Computed values

Task: estimate the r2SCAN meta-GGA result for Pt4Ge (P4/mbm).
Answer: unit-cell volume 610.4 Å³ and number of atoms in the cell 40

Q: What does r2SCAN meta-GGA give for HoRh2Si2 (I4/mmm)?
A: The unit-cell volume (10 atoms) is 160.8 Å³ and the volume per atom is 16.08 Å³.

Task: estimate the MS-B86bl result for Rb3O4F (I4/mmm).
Answer: unit-cell volume 370.1 Å³ and number of atoms in the cell 16

Task: estimate the PET-OMat-S (machine-learned potential) result for AlMoN2 (P-3m1).
Answer: unit-cell volume (4 atoms) 37.25 Å³ and volume per atom 9.312 Å³

Task: estimate the mBEEF result for Ti4RhAg (P4/mmm).
Answer: unit-cell volume 96.74 Å³ and number of formula units Z 1

Task: estimate the r2SCAN meta-GGA result for BaSn5 (P6/mmm).
Answer: unit-cell volume 182.3 Å³, number of atoms in the cell 6 and volume per atom 30.39 Å³

Q: What does r2SCAN+rVV10 give for RaBi2Te4 (R-3m)?
A: The unit-cell volume (hexagonal axes, 21 atoms) is 797.4 Å³.

Q: What does SevenNet-0 (machine-learned potential) give for CeIrSi3 (I4mm)?
A: The unit-cell volume (10 atoms) is 176.4 Å³.

Q: What does r2SCAN+U give for LiCo3Ge2O8 (R-3m)?
A: The unit-cell volume (hexagonal axes, Z = 3) is 417.9 Å³.

Task: estimate the r2SCAN+rVV10 result for TaSe2 (Fmm2).
Answer: unit-cell volume 271.4 Å³ and number of atoms in the cell 12

Task: estimate the r2SCAN meta-GGA result for Pd6CuIn2 (C2/m).
Answer: unit-cell volume 282.2 Å³, number of formula units Z 2 and volume per atom 15.68 Å³

Task: estimate the r2SCAN meta-GGA result for Sr2Y2CP2 (P4/mmm).
Answer: unit-cell volume 2015 Å³ and number of formula units Z 10

Task: estimate the r2SCAN meta-GGA result for Fe5PtPd3Ni (P4mm).
Answer: unit-cell volume 132.8 Å³, number of formula units Z 1 and volume per atom 13.28 Å³

Q: What does GGA-PBEsol give for InCuGaF6 (P312)?
A: The unit-cell volume is 124.9 Å³, the number of atoms in the cell is 9 and the volume per atom is 13.87 Å³.

Q: What does PET-OMat-S (machine-learned potential) give for Mg4Ce2PtCu (Amm2)?
A: The unit-cell volume (16 atoms) is 361.2 Å³.

Q: What does r2SCAN meta-GGA give for NbWB (Cmcm)?
A: The unit-cell volume (12 atoms) is 154.8 Å³ and the volume per atom is 12.90 Å³.

Task: estimate the r2SCAN+U result for Lu2Cr3O12 (P1).
Answer: unit-cell volume 295.0 Å³ and number of formula units Z 1

Task: estimate the GGA-PBEsol result for TlIn4IBr4 (Imm2).
Answer: unit-cell volume (20 atoms) 709.4 Å³

Q: What does PBE+D3(BJ) give for SnPtS4 (P2/m)?
A: The unit-cell volume is 120.4 Å³, the number of formula units Z is 1 and the volume per atom is 20.07 Å³.

Task: estimate the r2SCAN meta-GGA result for Na6Hf6Ta15N28 (P-3).
Answer: unit-cell volume (Z = 1) 641.3 Å³

Q: What does PET-MAD-S 1.6 (machine-learned potential) give for BC8 C?
A: The unit-cell volume is 89.20 Å³ and the number of atoms in the cell is 16.

Task: estimate the AM05 result for ScInN2 (P3m1).
Answer: unit-cell volume 59.21 Å³ and number of formula units Z 1

Q: What does PET-OMAD-S (machine-learned potential) give for Ba2PbSnO6 (P4/mmm)?
A: The unit-cell volume (Z = 1) is 149.3 Å³ and the volume per atom is 14.93 Å³.

Task: estimate the r2SCAN meta-GGA result for MnNi5 (Cmmm).
Answer: unit-cell volume (12 atoms) 131.5 Å³